Simulation summary

* La2YLuO6 [P21/c]: r²SCAN average electron effective mass 2.23 mₑ